Compound, Space group, Method, Lowest ω_opt(Γ) (< 0 if imaginary) [cm^-1]
TaWV₂S₈, "P3m1, no. 156", rVV10, 16.13
AgCuGa₂O₄, "P6̄m2, no. 187", DFT (PBEsol), 44.87